DFT results

| Compound | Symmetry | Theory | Result |
|---|---|---|---|
| orthorhombic TiMoZnAl | Pmmm | SevenNet-0 (machine-learned potential) | volume of the unit cell (Z = 1) 60.60 Å³; volume per atom 15.15 Å³ |
| YSc2Au3 | P4/mmm | DFT-r2SCAN | unit cell volume 123.1 Å³; number of atoms in the cell 6 |
| trigonal SrMgZn2In2 | P-3m1 | WC | unit cell volume 138.1 Å³; number of formula units Z 1 |
| TiAl3Cu12 | Fmm2 | DFT-PBEsol | conventional cell volume (Z = 4) 769.2 Å³ |
| monoclinic CoPdNi4B2 | Pm | DFT-r2SCAN | volume of the conventional unit cell (8 atoms) 78.32 Å³ |
| tetragonal LaPtGe2Sn | I4mm | rev-vdW-DF2 | unit cell volume 230.2 Å³; number of atoms in the cell 10 |
| hexagonal Mo2BGa | P6_3/mmc | DFT-r2SCAN | unit cell volume 108.2 Å³; number of atoms in the cell 8 |
| hexagonal LiZnSb | - | r2SCANh | unit cell volume 121.1 Å³; number of formula units Z 2 |